DFT results

We ran r2SCAN meta-GGA on La2Cu2O5 [No. 12] and found that its mean vibrational wavenumber of the La sublattice is 136 cm⁻¹, its mean vibrational wavenumber of the Cu sublattice is 213 cm⁻¹ and its mean vibrational wavenumber of the O sublattice is 363 cm⁻¹.
When CrGeSe3 [No. 148] is calculated with r²SCAN+rVV10, the mean vibrational wavenumber of the Cr sublattice is 217 cm⁻¹, the mean vibrational wavenumber of the Ge sublattice is 209 cm⁻¹ and the mean vibrational wavenumber of the Se sublattice is 152 cm⁻¹.
When LaGa2 [No. 191] is calculated with r2SCAN meta-GGA, the mean vibrational wavenumber of the La sublattice is 98 cm⁻¹ and the mean vibrational wavenumber of the Ga sublattice is 143 cm⁻¹.
When K2B12H12 [No. 202] is calculated with r2SCAN meta-GGA, the mean vibrational wavenumber of the K sublattice is 92 cm⁻¹, the mean vibrational wavenumber of the B sublattice is 721 cm⁻¹ and the mean vibrational wavenumber of the H sublattice is 1382 cm⁻¹.
We ran r2SCAN meta-GGA on CaMg(TeO3)2 [C2/c] and found that its mean vibrational wavenumber of the Ca sublattice is 222 cm⁻¹, its mean vibrational wavenumber of the Mg sublattice is 326 cm⁻¹, its mean vibrational wavenumber of the Te sublattice is 173 cm⁻¹ and its mean vibrational wavenumber of the O sublattice is 410 cm⁻¹.
When AlVO4 [P-1] is calculated with r2SCAN meta-GGA, the mean vibrational wavenumber of the Al sublattice is 408 cm⁻¹, the mean vibrational wavenumber of the V sublattice is 429 cm⁻¹ and the mean vibrational wavenumber of the O sublattice is 478 cm⁻¹.
When Bi4Ir2O11 [P-1] is calculated with r2SCAN meta-GGA, the mean phonon frequency is 310 cm⁻¹, the θD (from mean phonon frequency) is 595 K, the largest phonon band gap is 48 cm⁻¹, the zero-point energy correction is 57.7 meV atom⁻¹ and the isochoric specific heat capacity (298 K) is 0.244 J g⁻¹ K⁻¹.
When CaLaO(BO3) [No. 62] is calculated with r2SCAN meta-GGA, the mean vibrational wavenumber of the Ca sublattice is 208 cm⁻¹, the mean vibrational wavenumber of the La sublattice is 146 cm⁻¹, the mean vibrational wavenumber of the B sublattice is 869 cm⁻¹ and the mean vibrational wavenumber of the O sublattice is 429 cm⁻¹.
We ran r²SCAN+rVV10 on Ba2Ge2Se5 [No. 62] and found that its mean vibrational wavenumber of the Ba sublattice is 80 cm⁻¹, its mean vibrational wavenumber of the Ge sublattice is 169 cm⁻¹ and its mean vibrational wavenumber of the Se sublattice is 127 cm⁻¹.
We ran r2SCAN meta-GGA on Cu4O(PO4)2 [No. 62] and found that its mean vibrational wavenumber of the Cu sublattice is 194 cm⁻¹, its mean vibrational wavenumber of the P sublattice is 630 cm⁻¹ and its mean vibrational wavenumber of the O sublattice is 505 cm⁻¹.
We ran r2SCAN meta-GGA on RbZn(SO4)Cl [P21/c] and found that its mean vibrational wavenumber of the Rb sublattice is 71 cm⁻¹, its mean vibrational wavenumber of the Zn sublattice is 176 cm⁻¹, its mean vibrational wavenumber of the S sublattice is 681 cm⁻¹, its mean vibrational wavenumber of the Cl sublattice is 151 cm⁻¹ and its mean vibrational wavenumber of the O sublattice is 504 cm⁻¹.
When YBiOS2 [No. 129] is calculated with r²SCAN+rVV10, the mean vibrational wavenumber of the Y sublattice is 174 cm⁻¹, the mean vibrational wavenumber of the Bi sublattice is 86 cm⁻¹, the mean vibrational wavenumber of the O sublattice is 429 cm⁻¹ and the mean vibrational wavenumber of the S sublattice is 191 cm⁻¹.